Simulation summary

Within r²SCAN, Sc3AgIn2 (space group P4/mmm) is found to have a computed band-gap energy of 0.00 eV.
Within r²SCAN+U+rVV10, rhombohedral CrI3 (calculated at 600 K) is found to have a lattice thermal conductivity along the a axis of 1.6 W/mK, a b-direction phonon thermal conductivity k_ph of 1.6 W/mK and a LTC along the c-axis of 0.31 W/mK.
Within GGA-PBEsol, monoclinic IrFe2Co2Ni (space group No. 3) ((1,1) superlattice) is found to have a DOS within ~0.4 eV of E_F of 1.347 states/eV per atom, a spin polarisation of the electronic states near the Fermi level of -3.54 % and a maximum spin magnetic moment on a single atom of 2.425 μ_B.
Within r²SCAN+rVV10, P63/mmc Hf(10-10) on P21/c Ba2TiO4(001), fit 2 is found to have a shortest interfacial contact distance of 2.03 Å and an interface dipole Δ of 2.31 eV.
tetragonal BaMnAgP (space group No. 129) was studied in r²SCAN, where its reflectance dip wavelength equals 550 nm and its R_min at the reflectivity dip equals 31 %.
orthorhombic Ni12GeB5 (space group No. 71) was studied in r²SCAN, where its DOS(E_F) equals 0.51 per eV per atom.
tetragonal Ir2ZnGa (space group No. 123) was studied in HSE, where its DOS within ~0.2 eV of E_F equals 0.183 states/eV per atom, its avg. Fermi velocity v_F equals 11.32 10⁵ m/s, its Hill shear modulus equals 113.5 GPa, its VRH Young's modulus equals 293.9 GPa, its C11 equals 379.2 GPa and its C12 equals 173.8 GPa.
The (110) facet of orthorhombic LaRu2RhB2 (space group No. 65) (a half-occupied layer of LaRu termination above B) was studied in r²SCAN, where its displacement of surface lanthanum atoms away from the middle of the slab equals -0.40 Å and its displacement of surface ruthenium atoms away from the middle of the slab equals -0.20 Å.
Within r²SCAN+rVV10 with HSE06 band edges, HgCdTe2 (001) (P-4m2) [zincblende (100)] covered by BN (110) (F-43m) is found to have a valence band offset E_v(BN) − E_v(HgCdTe2) of -3.08 eV and a conduction band offset E_c(BN) − E_c(HgCdTe2) of 2.28 eV.
monoclinic Li5BiO5 (space group No. 12) was studied in HSE, where its computed lowest direct band-gap energy E_dir equals 3.514 eV.
orthorhombic Pb3CdTe2S2 (space group No. 47) was studied in GAM (remark: doubtful), where its electron effective mass equals 0.33 m_0.
orthorhombic RhPd5Sn2 (space group No. 55) was studied in r²SCAN, where its average partial charge on rhodium by Bader partitioning equals -0.32 e, its average partial charge on palladium by Bader partitioning equals -0.29 e and its average partial charge on tin by Bader partitioning equals 0.87 e.